Calculated properties

Crystal & Space group & Functional & Remark & Magnetic moment per formula unit [μB] \\
\hline
Ni$_{2}$PtCo$_{3}$Mn$_{2}$ & Cmmm, No. 65 & r²SCAN & another spin order may be lower & 14.71 \\
CoTe$_{6}$O$_{13}$ & P$\bar{1}$, No. 2 & r2SCAN+U & - & 0.00 \\